First-principles data

formula, space group, case, functional, theoretical smallest direct gap [eV], energy relative to the unstrained cell [meV/atom], shear stress [GPa]
ordered YOBr₀.₅I₀.₅, P4mm, strained +6.75% in shear between [110] and [001], HSE06+D3, 4.843, 2.589, 0.565